Calculated properties

1. Cu2SeCl (I-42d): r²SCAN mass density 4.98 g/cm3, energy above the lowest-energy combination of other phases 44 meV atom⁻¹, energy of cohesion 3.27 eV atom⁻¹, DOS(EF) 0.92 per eV per atom